Simulation summary

InPt9Zr2 in P4/mmm | r2SCAN meta-GGA | states at the Fermi level per eV per atom of its element (Zr 4d) 0.082 | states at the Fermi level per eV per atom of its element (Pt 5d) 0.40 | states at the Fermi level per eV per atom of its element (In 5s) 0.015 | states at the Fermi level per eV per atom of its element (In 5p) 0.063
InCe3K3Se8 in R-3m | r2SCAN+rVV10 | states at the Fermi level per eV per atom of its element (Ce 5d) 0.007 | states at the Fermi level per eV per atom of its element (Ce 4f) 4.71 | states at the Fermi level per eV per atom of its element (In 5s) 0.001 | states at the Fermi level per eV per atom of its element (In 5p) 0.001 | states at the Fermi level per eV per atom of its element (Se 4p) 0.004
MnPd2Pt5 in I4/mmm | r2SCAN meta-GGA | states at the Fermi level per eV per atom of its element (Mn 3d) 0.18 | states at the Fermi level per eV per atom of its element (Pd 4d) 0.86 | states at the Fermi level per eV per atom of its element (Pt 5d) 0.89
La5Ag2Al in I4/mcm | r2SCAN meta-GGA | states at the Fermi level per eV per atom of its element (La 5d) 1.18 | states at the Fermi level per eV per atom of its element (La 4f) 0.12 | states at the Fermi level per eV per atom of its element (Ag 4d) 0.071 | states at the Fermi level per eV per atom of its element (Al 3p) 0.58
IrRhSr2Si2 in P-4m2 | r2SCAN+rVV10 | states at the Fermi level per eV per atom of its element (Sr 4d) 0.59 | states at the Fermi level per eV per atom of its element (Rh 4d) 0.23 | states at the Fermi level per eV per atom of its element (Ir 5d) 0.24 | states at the Fermi level per eV per atom of its element (Si 3p) 0.24
Ir5RuCr2 in Amm2 | r2SCAN meta-GGA | states at the Fermi level per eV per atom of its element (Cr 3d) 1.00 | states at the Fermi level per eV per atom of its element (Ru 4d) 0.71 | states at the Fermi level per eV per atom of its element (Ir 5d) 0.52
Zn4Ca3Sr2 in P2_1/c | r2SCAN meta-GGA | states at the Fermi level per eV per atom of its element (Sr 4d) 1.06 | states at the Fermi level per eV per atom of its element (Ca 3d) 0.84 | states at the Fermi level per eV per atom of its element (Zn 3d) 0.005
WVTa2 in Fm-3m | r2SCAN meta-GGA | states at the Fermi level per eV per atom of its element (Ta 5d) 0.55 | states at the Fermi level per eV per atom of its element (V 3d) 0.83 | states at the Fermi level per eV per atom of its element (W 5d) 0.40
Sc4Ru2CuAl in R-3m | r2SCAN meta-GGA | states at the Fermi level per eV per atom of its element (Sc 3d) 0.50 | states at the Fermi level per eV per atom of its element (Ru 4d) 0.30 | states at the Fermi level per eV per atom of its element (Cu 3d) 0.19 | states at the Fermi level per eV per atom of its element (Al 3p) 0.54
Mg2Ag4F9 in C2/c | r2SCAN meta-GGA | states at the Fermi level per eV per atom of its element (Ag 4d) 1.14 | states at the Fermi level per eV per atom of its element (F 2p) 0.20
BaAu2GaSn in P4/nmm | r2SCAN meta-GGA | states at the Fermi level per eV per atom of its element (Ba 5d) 0.66 | states at the Fermi level per eV per atom of its element (Au 5d) 0.11 | states at the Fermi level per eV per atom of its element (Ga 4s) 0.068 | states at the Fermi level per eV per atom of its element (Ga 4p) 0.92 | states at the Fermi level per eV per atom of its element (Sn 5s) 0.090 | states at the Fermi level per eV per atom of its element (Sn 5p) 0.43
Rh19Ca5P12 in P-62m | r2SCAN meta-GGA | states at the Fermi level per eV per atom of its element (Ca 3d) 0.30 | states at the Fermi level per eV per atom of its element (Rh 4d) 0.77 | states at the Fermi level per eV per atom of its element (P 3p) 0.31